Ga4AlP4Sb (Cm), (010) surface, 3.9 Å film | HSE | surface electron affinity (EA) 3.44 eV
I4/m Ti5Se4 (100)/Pca21 ZrO2 (100) junction | r²SCAN+rVV10 | d_min (film–substrate) 1.88 Å | interface dipole (ID) -0.59 eV
terbium triformate (R3m) | r²SCAN shifted to the HSE06 gap | n⊥c (λ = 589 nm) 1.74 | n (E ∥ c, λ = 589 nm) 1.71
Cs3TlNp2Se6 (C2/m) | r²SCAN+rVV10 | cesium 5p occupation number per atom 6.0 | occupied Cs 5p band centre relative to the VBM -8.79 eV | thallium 6s occupation number per atom 1.9 | occupied Tl 6s band centre relative to the VBM -4.15 eV | thallium 6p occupation number per atom 1.0 | neptunium 6d occupation number per atom 2.3
HgGa2SeTe3 (P1) | GGA-PBEsol (remark: doubtful) | average ε∞ 11.54 | long-wavelength index of refraction (isotropic average) 3.397
Bi2GeO5 (Cmc21), Bi vacancy, in the growth that favours it most | r²SCAN with HSE06 band edges (remark: further charges may be stable) | ΔHf (EF = E_VBM + Eg/2) 2.89 eV
PdAu2Sn4 (110) surface (C2/m), 3.9 Å film | r²SCAN+D3(BJ)-ATM (remark: doubtful) | density of states within about 0.2 eV of the Fermi energy 0.503 states/eV per atom
SnSeS (C2/m) | r²SCAN and r²SCAN+rVV10 | optical permittivity ε_opt 7.26 | ε_ion 6.56 | real part of the refractive index 2.70 | birefringence δ 0.591 | electronic zero-frequency reflectivity R(0) 0.210 | optical polarizability 12.1 Å³ per formula unit
a-Si33.33O66.67, tungsten substitutional on silicon, mean over sites | HSE (remark: this method missed its lab check; a learned potential made the glass; HSE06 spreads holes too much in silica) | ε_vert(0→+1) − E_VBM 2.69 eV | vertical transition level (0 → +1), depth below the conduction band minimum 4.80 eV | ε_vert(-1→0) − E_VBM 4.45 eV | vertical transition level (-1 → 0), depth below the conduction band minimum 3.05 eV
MnPdPtO6 (P-31c) | r²SCAN | magnitude of the O quadrupole coupling constant 9.45 MHz | highest ν_NQR(O) 2.82 MHz
LiGa(NH2)4 (P21/c) | r²SCAN+rVV10 | 44 component of the elastic stiffness tensor in Voigt notation 6.9 GPa | 55 component of the elastic stiffness tensor in Voigt notation 7.8 GPa | 66 component of the elastic stiffness tensor in Voigt notation 8.9 GPa | 15 component of the elastic stiffness tensor in Voigt notation -4.3 GPa | 25 component of the elastic stiffness tensor in Voigt notation 0.5 GPa | 35 component of the elastic stiffness tensor in Voigt notation 1.8 GPa
Cd4TeSe3 (Pmm2), electrons | HSE06 + SOC | Seebeck coefficient α for a doping density of 1e+18/cm³ at room temperature -213 μV/K | Seebeck coefficient α for a doping density of 1e+19/cm³ at room temperature -71 μV/K